Crystal; Symmetry; Theory; Result
scandium silver silicide (Sc₂AgSi₃); Fmmm, orthorhombic; r²SCAN; "interband ε2 at 3 eV 14; interband ε2 at 5 eV 8.8"
intermetallic CuIn₅; P4/mmm, tetragonal; r²SCAN; "average QTAIM atomic volume of Cu 15.5 Å^3; average QTAIM atomic volume of In 24.7 Å^3"